[r2SCAN] (102) Ga2MgSiAs4 surface (space group No. 121): r2SCAN molecular adsorption energy of H2O = -1.10 eV
[r2SCAN] (100) Ru4MnTa3 surface (space group No. 123): r2SCAN molecular adsorption energy of H2O = -1.04 eV